Calculations on MgCdTe₂ [R3m] with PBE yield a conventional cell volume (hexagonal axes) of 424.1 Å³, a number of formula units Z of 3 and a volume per atom of 35.34 Å³. With PBEsol, we obtain for Mg3La3Pt2Li [P-62m] a conventional cell volume (9 atoms) of 212.5 Å³ and a volume per atom of 23.61 Å³. Calculations on Hf [Fm-3m] with LAK yield a conventional cell volume (4 atoms) of 94.52 Å³ and a volume per atom of 23.63 Å³. Calculations on Bi₂In₂SO₅ [P1] with PBEsol yield a conventional cell volume of 162.6 Å³, a number of atoms in the cell of 10 and a volume per atom of 16.26 Å³. Calculations on demicheleite-(Br) (BiSBr) [Pnma] with r²SCAN-L yield a conventional cell volume of 343.8 Å³, a number of atoms in the cell of 12 and a volume per atom of 28.65 Å³. Calculations on YNiGa [P-62m] with r2SCAN yield a conventional cell volume (Z = 3) of 158.9 Å³. With rev-vdW-DF2, we obtain for ordered Sn₀.₅Ge₀.₅Bi₂S₄ [C2/m] a conventional cell volume (28 atoms) of 701.2 Å³. With r2SCAN, we obtain for Na₄SiS₄ [P-42₁c] a conventional cell volume (18 atoms) of 396.5 Å³ and a volume per atom of 22.03 Å³. With r²SCANh, we obtain for Ta2AlC MAX phase [P63/mmc] a conventional cell volume (Z = 2) of 113.8 Å³. With r2SCAN, we obtain for Hf₂Mo₂SiO₁₂ [Pbcn] a conventional cell volume of 1183 Å³ and a number of atoms in the cell of 68. Calculations on Ag₂Au₃ [P4/m] with r²SCAN+rVV10 yield a conventional cell volume (10 atoms) of 170.6 Å³. Calculations on Ba5P [P4/mmm] with r2SCAN yield a conventional cell volume of 317.4 Å³ and a number of formula units Z of 1. With r2SCAN, we obtain for Nb2WAu [P4/nmm] a conventional cell volume of 137.9 Å³, a number of formula units Z of 2 and a volume per atom of 17.24 Å³. With r2SCAN, we obtain for SrPd₄In₆ [I-42m] a conventional cell volume of 495.2 Å³ and a number of atoms in the cell of 22. With LDA, we obtain for BaCa3Zn2N4 [Amm2] a conventional cell volume of 336.4 Å³ and a number of formula units Z of 2. With LDA, we obtain for GeSc4Te7 [P-3m1] a conventional cell volume (Z = 1) of 332.4 Å³.